DFT results

formula & symmetry & method & result \\
\hline
IrAlCu2 & No. 99 & revTPSS & unit cell volume 49.99 Å³; number of atoms in the cell 4 \\
Ba8Nb7ReO28 & No. 8 & r²SCAN & unit cell volume 1768 Å³; number of atoms in the cell 88 \\
GeO2 & No. 141 & PBE+D3(BJ) & unit cell volume 128.9 Å³; number of atoms in the cell 12 \\
Ba4AgGaS6 & No. 14 & r2SCAN+rVV10 & unit cell volume (Z = 4) 1297 Å³; volume per atom 27.03 Å³ \\
La4Y2Si3Se3 & No. 12 & HSE06 & unit cell volume 673.5 Å³; number of formula units Z 2 \\
Mn3Ni6InGa2 & No. 164 & PET-OMat-S (machine-learned potential) & unit cell volume 152.2 Å³; number of formula units Z 1; volume per atom 12.68 Å³ \\
WC-type RuB & - & LAK & unit cell volume 20.69 Å³; number of formula units Z 1; volume per atom 10.35 Å³ \\
KTlBiF6 & No. 14 & r²SCAN & unit cell volume (36 atoms) 609.8 Å³; volume per atom 16.94 Å³ \\
ErCu2Al3 & P6/mmm & r²SCAN & unit cell volume (6 atoms) 96.96 Å³; volume per atom 16.16 Å³ \\
Ta4SbS & No. 99 & r²SCAN & unit cell volume (6 atoms) 110.9 Å³ \\
Mg2MnO3 & No. 12 & r2SCAN+U & unit cell volume 237.1 Å³; number of formula units Z 4 \\
Ag2Cd2Ga2TeSe5 & P1 & HSE06 & unit cell volume 329.1 Å³; number of atoms in the cell 12; volume per atom 27.42 Å³ \\
TaV3Pt4Al4 & No. 215 & r²SCAN & unit cell volume (Z = 1) 205.8 Å³ \\
cubic TiC & - & r2SCANh & unit cell volume (8 atoms) 80.48 Å³ \\
Sn3SeTe2 & P3m1 & LDA & unit cell volume 172.9 Å³; number of atoms in the cell 6 \\
GeSi3 & P3m1 & r²SCAN & unit cell volume 82.86 Å³; number of formula units Z 1 \\